Calculated properties

Measurements on LiBO2 (P21/c) find a standard entropy of 51.5 J/(mol K) (298.15 K). According to r²SCAN, harmonic, LiBO2 (I-42d) has a r2SCAN ratio of the top to the bottom of the first phonon gap (1 if gapless) of 1, a zero-point vibrational energy (ZPVE) from the r2SCAN meta-GGA of 114.0 meV per atom and a r2SCAN vibrational entropy at 298 K of 34.8 J/(mol K). At the PBEsol+DMFT level, hexagonal titanium vanadium boride (TiVB<sub>4</sub>) (P6/mmm) ((1+1) SL) shows an electronic specific heat coefficient of 5.298 mJ/(mol K²). At the PBEsol+DMFT level, monoclinic TaTi<sub>2</sub>CN<sub>2</sub> (Cm) shows an electronic specific heat coefficient of 16.224 mJ/(mol K²). According to DFT (r2SCAN), tetragonal chromium nickel germanide (Cr<sub>2</sub>Ni<sub>9</sub>Ge) (P4/mmm) has an E<sub>hull</sub> of 22 meV per atom, a cohesive energy (E<sub>coh</sub>) of 4.45 eV atom⁻¹, a density of states at the Fermi level of 1.02 per eV per atom, a band value of the electronic specific heat coefficient of 28.9 mJ/(mol K²) and a mass density of 8.88 g/cc.